{"compound": "BaTe2F10", "space_group": "C2/c, monoclinic", "method": "r2SCAN+rVV10", "electrons per atom (filled shells, F 2p)": 5.6, "band centre from the valence band top (filled shells, F 2p) [eV]": -3.02}
{"compound": "magnesium rhodium germanide Mg3Rh3Ge", "space_group": "R-3m, rhombohedral", "method": "r²SCAN", "electrons per atom (filled shells, Rh 4d)": 8.8, "band centre from the Fermi level (filled shells, Rh 4d) [eV]": -2.44, "electrons per atom (filled shells, Ge 4s)": 1.5, "band centre from the Fermi level (filled shells, Ge 4s) [eV]": -9.33, "electrons per atom (filled shells, Ge 4p)": 3.1, "band centre from the Fermi level (filled shells, Ge 4p) [eV]": -3.77}
{"compound": "LaYCo2Sn2C", "space_group": "Cm, monoclinic", "method": "r²SCAN", "electrons per atom (filled shells, Co 3d)": 7.9, "band centre from the Fermi level (filled shells, Co 3d) [eV]": -1.88, "electrons per atom (filled shells, Sn 5s)": 1.4, "band centre from the Fermi level (filled shells, Sn 5s) [eV]": -7.71, "electrons per atom (filled shells, Sn 5p)": 2.9, "band centre from the Fermi level (filled shells, Sn 5p) [eV]": -2.71}
{"compound": "intermetallic Ca2Ag4In5", "space_group": "Immm, orthorhombic", "method": "r²SCAN", "electrons per atom (filled shells, Ag 4d)": 9.8, "band centre from the Fermi level (filled shells, Ag 4d) [eV]": -5.21, "electrons per atom (filled shells, In 5s)": 1.3, "band centre from the Fermi level (filled shells, In 5s) [eV]": -5.64, "electrons per atom (filled shells, In 5p)": 2.5, "band centre from the Fermi level (filled shells, In 5p) [eV]": -2.81}
{"compound": "palladium(II) disulfate", "space_group": "P21/c, monoclinic", "method": "r²SCAN", "electrons per atom (filled shells, Pd 4d)": 8.3, "band centre from the valence band top (filled shells, Pd 4d) [eV]": -1.71, "electrons per atom (filled shells, S 3p)": 1.1, "band centre from the valence band top (filled shells, S 3p) [eV]": -6.63, "electrons per atom (filled shells, O 2p)": 4.7, "band centre from the valence band top (filled shells, O 2p) [eV]": -3.74}
{"compound": "Sc3Cu4Zn2", "space_group": "C2/m", "method": "r²SCAN", "electrons per atom (filled shells, Sc 3d)": 2.0, "band centre from the Fermi level (filled shells, Sc 3d) [eV]": -1.86, "electrons per atom (filled shells, Cu 3d)": 9.7, "band centre from the Fermi level (filled shells, Cu 3d) [eV]": -3.45, "electrons per atom (filled shells, Zn 3d)": 9.9, "band centre from the Fermi level (filled shells, Zn 3d) [eV]": -7.36}
{"compound": "scandium platinum phosphide ScPtP", "space_group": "Pnma, orthorhombic", "method": "r²SCAN", "electrons per atom (filled shells, Sc 3d)": 2.0, "band centre from the Fermi level (filled shells, Sc 3d) [eV]": -3.13, "electrons per atom (filled shells, Pt 5d)": 8.8, "band centre from the Fermi level (filled shells, Pt 5d) [eV]": -4.39, "electrons per atom (filled shells, P 3p)": 3.9, "band centre from the Fermi level (filled shells, P 3p) [eV]": -4.97}
{"compound": "intermetallic La8Fe2Co", "space_group": "P-1, triclinic", "method": "r²SCAN", "electrons per atom (filled shells, Co 3d)": 7.9, "band centre from the Fermi level (filled shells, Co 3d) [eV]": -1.78}
{"compound": "TlPbI2Cl", "space_group": "Cmcm", "method": "r2SCAN+rVV10", "electrons per atom (filled shells, I 5p)": 5.3, "band centre from the valence band top (filled shells, I 5p) [eV]": -1.44, "electrons per atom (filled shells, Cl 3p)": 5.5, "band centre from the valence band top (filled shells, Cl 3p) [eV]": -2.44}
{"compound": "Cr2MnGeN", "space_group": "Pmm2, orthorhombic", "method": "r²SCAN", "electrons per atom (filled shells, Ge 4p)": 3.3, "band centre from the Fermi level (filled shells, Ge 4p) [eV]": -3.57, "electrons per atom (filled shells, N 2p)": 4.3, "band centre from the Fermi level (filled shells, N 2p) [eV]": -5.90}
{"compound": "Nd2Sb", "space_group": "I4/mmm", "method": "r2SCAN+rVV10", "electrons per atom (filled shells, Nd 5d)": 2.3, "band centre from the Fermi level (filled shells, Nd 5d) [eV]": -1.60, "electrons per atom (filled shells, Sb 5s)": 1.5, "band centre from the Fermi level (filled shells, Sb 5s) [eV]": -9.49, "electrons per atom (filled shells, Sb 5p)": 3.7, "band centre from the Fermi level (filled shells, Sb 5p) [eV]": -2.76}
{"compound": "strontium silver bismuth antimonide Sr2Ag4BiSb3", "space_group": "P-4m2, tetragonal", "method": "r2SCAN+rVV10", "electrons per atom (filled shells, Ag 4d)": 9.8, "band centre from the Fermi level (filled shells, Ag 4d) [eV]": -5.10, "electrons per atom (filled shells, Bi 6s)": 1.9, "band centre from the Fermi level (filled shells, Bi 6s) [eV]": -11.17, "electrons per atom (filled shells, Bi 6p)": 3.6, "band centre from the Fermi level (filled shells, Bi 6p) [eV]": -3.19}